Computed values

DFT-r2SCAN run on NbVIr2Ge2 (space group Pm), 193Ir Mössbauer spectrum finished: site-averaged isomer shift δ_IS (rel. to Ir metal) = 1.31 mm/s